MgHg₃SeTe₃ in No. 160 was studied in DFT-r2SCAN, where its elastic modulus C44 equals 12.09 GPa, its ν_VRH equals 0.345, its aggregate compressional wave velocity V_P equals 2.978 km/s, its polycrystalline shear wave velocity equals 1.447 km/s and its θ_D^el equals 150.6 K.